Calculated properties

Tl3PaF8 [Pm-3m] / r²SCAN / average volume per atom: 19.3 Å³ per atom
NpYK2O6 [Fm-3m] / r²SCAN / average volume per atom: 15.5 Å³ per atom
Ti2MnSbO8 [Cmmm] / r2SCAN+U / average volume per atom: 10.8 Å³ per atom
Ag3K2CsP2 [R-3m] / r2SCAN+rVV10 / average volume per atom: 26.9 Å³ per atom